| formula | functional | electron density of states mass [m_e] | effective density of conduction states at 300 K [per cm³] | distance to the next conduction band [eV] | hole mass [m_e] | hole density of states mass [m_e] | effective density of valence states at 300 K [per cm³] |
|---|---|---|---|---|---|---|---|
| andalusite (Al2SiO5) | r²SCAN | 0.47 | 8e+18 | 1.90 | 4.1 | 4.3 | 2.3e+20 |